Within r2SCAN+rVV10, Si$_{2}$O$_{3}$F$_{2}$ in Fdd2 is found to have a formation energy per atom of -3.2 eV/atom. Within DFT-PBEsol, Li$_{6}$Cu$_{4}$P$_{5}$ in I$\bar{4}$ is found to have a formation energy per atom of -0.4 eV/atom. Hf$_{2}$TiVSi$_{4}$ in Pmm2 was studied in DFT-r2SCAN, where its formation energy per atom equals -0.4 eV/atom. When SrMoO4 (I41/a) is measured, the formation enthalpy is -1561.1 kJ/mol, or -2.6966 eV/atom (298 K). scheelite-type strontium molybdate(VI) was studied in DFT-PBEsol, where its formation energy per atom equals -2.6 eV/atom.